Computed values

When argon (space group Pm3̄n, cubic) is calculated with r2SCAN+D3(BJ), the unit cell volume (8 atoms) is 317.1 Å³. When SrCa₃Au₄Sb₄ (space group Fmm2, orthorhombic) is calculated with HSE, the cell volume is 1299 Å³ and the number of atoms in the cell is 48. When Al₂SiO₅ (space group C2/c, monoclinic) is calculated with MACE-MPA-0 (machine-learned potential), the volume of the unit cell (32 atoms) is 278.4 Å³. When LiAgAl₂S₄ (space group I4̄, tetragonal) is calculated with r²SCAN, the volume of the conventional unit cell is 328.5 Å³ and the number of atoms in the cell is 16. When CaC2-type lutetium dicarbide is calculated with GGA-PBEsol, the volume of the unit cell (Z = 2) is 73.85 Å³. When Cu₃Zn(P₂O₇)₂ (space group P1, triclinic) is calculated with r2SCAN+U, the volume of the conventional unit cell (22 atoms) is 245.7 Å³ and the volume per atom is 11.17 Å³. We ran PBEsol+D3 on ordered InSe₀.₅S₀.₅ (space group R3m, rhombohedral) and found that its unit cell volume (hexagonal axes) is 320.6 Å³ and its number of atoms in the cell is 12. We ran r²SCAN on BaAl₂ZrO₆ (space group R32, rhombohedral) and found that its conventional cell volume (hexagonal axes) is 324.8 Å³ and its number of formula units Z is 3. We ran GGA-PBE on TiWC₂ (space group R3̄m, rhombohedral) and found that its conventional cell volume (hexagonal axes) is 123.1 Å³ and its number of formula units Z is 3. When NaLiIr₂O₄ (space group P2/m, monoclinic) is calculated with GGA-PBE, the unit-cell volume is 87.56 Å³, the number of formula units Z is 1 and the volume per atom is 10.94 Å³. We ran HSE on NaLaLiInCl₆ (space group R3, rhombohedral) and found that its unit-cell volume (hexagonal axes) is 869.8 Å³ and its number of formula units Z is 3. When NbSn2S4Se2 (space group C2/m) is calculated with rVV10, the unit-cell volume is 433.2 Å³ and the number of formula units Z is 2. When Ru2TiSi (space group Fm-3m) is calculated with SCAN, the volume of the unit cell is 209.6 Å³ and the number of atoms in the cell is 16. When In₆PAs₃Sb₂ (space group P3m1, trigonal) is calculated with r²SCAN, the unit-cell volume is 291.9 Å³ and the number of formula units Z is 1. We ran r²SCAN on NaPdTl₂ (space group P4/mmm, tetragonal) and found that its unit cell volume is 91.96 Å³ and its number of atoms in the cell is 4. We ran MACE-MPA-0 (machine-learned potential) on hexagonal close-packed ruthenium and found that its unit cell volume (2 atoms) is 27.73 Å³. We ran MACE-MPA-0 (machine-learned potential) on Be₃MgS₂Te₂ (space group R3m, rhombohedral) and found that its cell volume (hexagonal axes, 24 atoms) is 506.7 Å³ and its volume per atom is 21.11 Å³. When Zn23Cr7TiSnN32 (space group Cm) is calculated with r²SCAN, the cell volume is 1471 Å³ and the number of formula units Z is 2. When TlAsSe₂ (space group P2₁/c, monoclinic) is calculated with GGA-PBE, the cell volume is 1945 Å³, the number of atoms in the cell is 64 and the volume per atom is 30.39 Å³. We ran GGA-PBE on Sc₂AlGaO₆ (space group R3, rhombohedral) and found that its cell volume V (hexagonal axes) is 316.7 Å³ and its number of formula units Z is 3. When Cs₂AgGaF₆ (space group P6₃mc, hexagonal) is calculated with r2SCAN+rVV10, the conventional cell volume is 682.0 Å³ and the number of atoms in the cell is 40. We ran r²SCAN on IrGe (space group Pnma) and found that its unit cell volume is 125.5 Å³, its number of formula units Z is 4 and its volume per atom is 15.69 Å³. We ran GGA-PBEsol on BaAu₅Zn (space group I4̄m2, tetragonal) and found that its unit-cell volume (Z = 2) is 281.4 Å³. We ran r²SCAN on CaAg₂SnS₄ (space group I222, orthorhombic) and found that its unit-cell volume (Z = 2) is 379.3 Å³. When Pb₄Sn₂S₃Se₃ (space group C2/m, monoclinic) is calculated with r²SCAN, the volume of the conventional unit cell (24 atoms) is 656.3 Å³. When MgAl₂Te₄ (space group I4̄, tetragonal) is calculated with r2SCAN+rVV10, the cell volume V is 451.1 Å³ and the number of formula units Z is 2. When KIn2 (space group Imma) is calculated with PET-OMAD-S (machine-learned potential), the unit cell volume (12 atoms) is 367.1 Å³. We ran r²SCAN on NbMn₄Ru (space group F4̄3m, cubic) and found that its volume of the unit cell (24 atoms) is 320.4 Å³. We ran MACE-MPA-0 (machine-learned potential) on Rb₄AlIn₅ (space group I4mm, tetragonal) and found that its unit cell volume is 771.2 Å³ and its number of formula units Z is 2. We ran MACE-MPA-0 (machine-learned potential) on Mg₃SnSeTe₃ (space group R3m, rhombohedral) and found that its conventional cell volume (hexagonal axes, Z = 3) is 647.7 Å³. We ran r2SCAN+D3(BJ) on In₂Ga₂Te₅Se (space group Cm, monoclinic) and found that its cell volume V is 623.3 Å³, its number of formula units Z is 2 and its volume per atom is 31.16 Å³. We ran r²SCAN on CoRhSb₂ (space group P3̄m1, trigonal) and found that its unit cell volume (4 atoms) is 71.56 Å³.